Calculations on triclinic ordered Al₀.₅Ga₀.₅BiV₂O₈ (P1, No. 1) with HSE06 (remark: doubtful: it includes the strain energy of another functional's geometry) yield an energy of mixing from GaBiV2O8 and AlBiV2O8 in the P-1 structure of 0.649 meV/atom.